First-principles data

Within r2SCAN meta-GGA, BaInGaH in P3m1 is found to have a magnetic moment of 0.00 μB per formula unit.
Gd3Cu2Ge4 in C2/m was studied in r2SCAN meta-GGA, where its total spin moment equals 21.8 μB per formula unit.
V3CP in Cmcm was studied in r2SCAN meta-GGA, where its magnetic moment per formula unit equals 0.00 μB.
Within r2SCAN meta-GGA, Ca3Co13C2 in P6/mmm (remark: the magnetic order is undecided) is found to have a net moment per formula unit of 18.87 μB.
Within HSE06+D3, LuBi3O4Se2 in P4mm is found to have a magnetic moment of 0.00 μB/formula unit.
ZnGaSbTe in R3m was studied in r2SCAN+rVV10, where its magnetic moment equals 0.00 μB per formula unit.
Within optB86b-vdW, TaWN in P4/nmm is found to have a net moment of 0.00 μB/formula unit.
Within DFT-LDA, Co3Ni2Cu2 in R3m (remark: another spin order may be lower) is found to have a net magnetic moment of 5.79 μB per formula unit.
Within r2SCAN meta-GGA, W2RhZn in Cmme is found to have a magnetic moment of 0.00 μB per formula unit.
Within WC, TiInF6 in R-3 (remark: another spin order may be lower) is found to have a total magnetic moment per formula unit of 1.00 μB.
Within r2SCAN meta-GGA, Ta2S3 in P63/mmc is found to have a net moment per formula unit of 0.00 μB.
Cs2NaMoBr6 in Fm-3m was studied in r2SCAN+U+rVV10, where its magnetic moment equals 0.00 μB per formula unit.